## RbBiMo2O8 (P2_1/c)
DFT (r2SCAN) results
nearest-neighbour bond length d(Mo–O): 1.71 Å
nearest-neighbour bond length d(Bi–O): 2.26 Å
nearest-neighbour bond length d(Rb–O): 2.83 Å

## K3Sr2TaO6 (C2/m)
DFT (r2SCAN) results
nearest-neighbour bond length d(Ta–O): 2.03 Å
nearest-neighbour bond length d(Sr–O): 2.50 Å
nearest-neighbour bond length d(K–O): 2.66 Å

## La2Au4Zn3Ge (P-4m2)
DFT (r2SCAN) results
nearest-neighbour bond length d(Au–Zn): 2.52 Å
nearest-neighbour bond length d(Au–Ge): 2.61 Å
nearest-neighbour bond length d(La–Zn): 3.39 Å

## RbNdS2 (R-3m)
r²SCAN+rVV10 results
nearest-neighbour bond length d(Nd–S): 2.86 Å
nearest-neighbour bond length d(Rb–S): 3.33 Å

## C10H6Br4Cl2CuN2 (C2/c)
r²SCAN+rVV10 results
nearest-neighbour bond length d(C–H): 1.08 Å
nearest-neighbour bond length d(C–N): 1.33 Å
dNN(C–C): 1.38 Å
nearest-neighbour bond length d(C–Br): 1.88 Å
nearest-neighbour bond length d(Cu–N): 2.00 Å
nearest-neighbour bond length d(Cu–Cl): 2.25 Å

## Cs2NaZrCl6 (Fm-3m)
r²SCAN+rVV10 results
nearest-neighbour bond length d(Zr–Cl): 2.54 Å
nearest-neighbour bond length d(Na–Cl): 2.71 Å
nearest-neighbour bond length d(Cs–Cl): 3.71 Å

## La2ZnGe3 (Fmmm)
DFT (r2SCAN) results
nearest-neighbour bond length d(Zn–Ge): 2.40 Å
nearest-neighbour bond length d(La–Ge): 3.29 Å

## Al2HfO5 (Cmcm)
DFT (r2SCAN) results
nearest-neighbour bond length d(Al–O): 1.81 Å
nearest-neighbour bond length d(Hf–O): 1.99 Å

## Mg3FeRh4 (Pmmm)
DFT (r2SCAN) results
nearest-neighbour bond length d(Fe–Rh): 2.56 Å
nearest-neighbour bond length d(Mg–Rh): 2.65 Å

## ScMnP (Pnma)
DFT (r2SCAN) results
nearest-neighbour bond length d(Mn–P): 2.45 Å
nearest-neighbour bond length d(Sc–P): 2.69 Å

## Pd3Pt2 (I4/mmm)
DFT (r2SCAN) results
dNN(Pd–Pd): 2.77 Å
dNN(Pt–Pt): 2.77 Å

## Mo2CrMn5B2 (P4/mbm)
DFT (r2SCAN) results
nearest-neighbour bond length d(Mn–B): 2.11 Å
nearest-neighbour bond length d(Cr–Mn): 2.47 Å
nearest-neighbour bond length d(Mo–B): 2.52 Å

## Sr5Ir6O18 (Im-3)
DFT (r2SCAN) results
nearest-neighbour bond length d(Ir–O): 1.96 Å
nearest-neighbour bond length d(Sr–O): 2.48 Å

## CsTlGeBr2Cl2 (I4mm)
r²SCAN+rVV10 results
nearest-neighbour bond length d(Ge–Cl): 2.59 Å
nearest-neighbour bond length d(Ge–Br): 2.62 Å
nearest-neighbour bond length d(Tl–Br): 3.16 Å
nearest-neighbour bond length d(Cs–Br): 3.50 Å

## La5RuAg (C2/c)
DFT (r2SCAN) results
nearest-neighbour bond length d(La–Ru): 2.65 Å
nearest-neighbour bond length d(La–Ag): 3.06 Å

## CuMg4O5 (I4/mmm)
DFT (r2SCAN) results
nearest-neighbour bond length d(Mg–O): 2.05 Å
nearest-neighbour bond length d(Cu–O): 2.08 Å